Computed values

According to r²SCAN with spin–orbit coupling, electrons in anticotunnite Na₂S has a thermoelectric power at 900 K and a carrier density of 1e+18 cm⁻³ of -477 μV/K, a thermoelectric power at 900 K and a carrier density of 1e+19 cm⁻³ of -283 μV/K and a thermoelectric power at 900 K and a carrier density of 1e+20 cm⁻³ of -114 μV/K.